- orthorhombic Ba2LaSnS5 [Cmc21]: r2SCAN+rVV10 (remark: has imaginary modes) largest imaginary phonon frequency -233 1/cm, ω_max 332 1/cm
- orthorhombic MgZnMoO4 [Imma]: r2SCAN+U (remark: has imaginary modes) largest imaginary phonon frequency -423 1/cm, ω_max 733 1/cm, frequency of the uppermost LO branch as q → 0 733 1/cm
- monoclinic Sr2V3O9 [P21/c]: r2SCAN+U (remark: has imaginary modes) largest imaginary phonon frequency -19 1/cm, ω_max 978 1/cm
- monoclinic MgFeGa4O8 [Cm]: r2SCAN+U (remark: has imaginary modes) largest imaginary phonon frequency -156 1/cm, ω_max 722 1/cm, frequency of the uppermost LO branch as q → 0 707 1/cm
- trigonal TlPbSbBr6 [P-31c]: r2SCAN+rVV10 (remark: has imaginary modes) largest imaginary phonon frequency -20 1/cm, ω_max 184 1/cm
- monoclinic AgBi2F8 [C2/m]: DFT (r2SCAN) (remark: has imaginary modes) largest imaginary phonon frequency -50 1/cm, ω_max 438 1/cm, frequency of the uppermost LO branch as q → 0 438 1/cm
- tetragonal CuAuIn2Se4 [I-42m]: r2SCAN+rVV10 (remark: has imaginary modes) largest imaginary phonon frequency -27 1/cm
- hexagonal La3TiAs5 [P63/mcm]: DFT (r2SCAN) (remark: has imaginary modes) largest imaginary phonon frequency -66 1/cm, ω_max 292 1/cm
- SrAu2O2 [I41/amd]: DFT (r2SCAN) (remark: has imaginary modes) largest imaginary phonon frequency -130 1/cm, ω_max 602 1/cm, frequency of the uppermost LO branch as q → 0 600 1/cm
- tetragonal Rb4Cd3Cl10 [I4/mmm]: r2SCAN+rVV10 (remark: has imaginary modes) largest imaginary phonon frequency -41 1/cm, ω_max 311 1/cm, frequency of the uppermost LO branch as q → 0 292 1/cm
- Ruddlesden-Popper NaYTiO4 [Pbcm]: DFT (r2SCAN) (remark: has imaginary modes) largest imaginary phonon frequency -103 1/cm, ω_max 916 1/cm, frequency of the uppermost LO branch as q → 0 916 1/cm
- orthorhombic La2CuO4 [Cmce]: DFT (r2SCAN) (remark: has imaginary modes) largest imaginary phonon frequency -21 1/cm, ω_max 692 1/cm, frequency of the uppermost LO branch as q → 0 692 1/cm
- monoclinic BaTi(AsO4)2 [C2/m]: DFT (r2SCAN) (remark: has imaginary modes) largest imaginary phonon frequency -38 1/cm, ω_max 977 1/cm, frequency of the uppermost LO branch as q → 0 961 1/cm
- struvite-type RbMgAsO4·6H2O: r2SCAN+rVV10 (remark: has imaginary modes) largest imaginary phonon frequency -31 1/cm, ω_max 3559 1/cm, frequency of the uppermost LO branch as q → 0 3559 1/cm
- tetragonal Ag3VO4 [I-42m]: DFT (r2SCAN) (remark: has imaginary modes) largest imaginary phonon frequency -37 1/cm, ω_max 830 1/cm, frequency of the uppermost LO branch as q → 0 825 1/cm
- CuAl2-type Mn2B: DFT (r2SCAN) (remark: has imaginary modes) largest imaginary phonon frequency -67 1/cm, ω_max 620 1/cm
- orthorhombic Ba3LaO4 [Pmn21]: DFT (r2SCAN) (remark: has imaginary modes) largest imaginary phonon frequency -41 1/cm
- WO3 [Pm-3m]: DFT (r2SCAN) (remark: has imaginary modes) largest imaginary phonon frequency -302 1/cm, ω_max 1082 1/cm, frequency of the uppermost LO branch as q → 0 930 1/cm
- tetragonal LaAg2BiO2Se2 [P4mm]: DFT (r2SCAN) (remark: has imaginary modes) largest imaginary phonon frequency -15 1/cm, ω_max 509 1/cm, frequency of the uppermost LO branch as q → 0 499 1/cm
- TiPN3 [C2/c]: DFT (r2SCAN) (remark: has imaginary modes) largest imaginary phonon frequency -74 1/cm, ω_max 1096 1/cm, frequency of the uppermost LO branch as q → 0 1075 1/cm
- monoclinic Bi3AuO6 [P2/m]: DFT (r2SCAN) (remark: has imaginary modes) largest imaginary phonon frequency -89 1/cm, ω_max 613 1/cm, frequency of the uppermost LO branch as q → 0 610 1/cm
- Na2La2Ti3O10 [I4/mmm]: DFT (r2SCAN) (remark: has imaginary modes) largest imaginary phonon frequency -198 1/cm, ω_max 923 1/cm, frequency of the uppermost LO branch as q → 0 922 1/cm
- rhombohedral alite (Ca3SiO5): DFT (r2SCAN) (remark: has imaginary modes) largest imaginary phonon frequency -40 1/cm, ω_max 1039 1/cm, frequency of the uppermost LO branch as q → 0 1038 1/cm
- orthorhombic PbTe2 [Pnnm]: r2SCAN+rVV10 (remark: has imaginary modes) largest imaginary phonon frequency -23 1/cm, ω_max 184 1/cm
- 6H-perovskite Ba3LaRu2O9: DFT (r2SCAN) (remark: has imaginary modes) largest imaginary phonon frequency -45 1/cm, ω_max 778 1/cm
- Sr4MgRe2O12 [R-3m]: DFT (r2SCAN) (remark: has imaginary modes) largest imaginary phonon frequency -95 1/cm, ω_max 870 1/cm
- Bi3(O2)(PO4)3 [C2]: DFT (r2SCAN) (remark: has imaginary modes) largest imaginary phonon frequency -50 1/cm, ω_max 1601 1/cm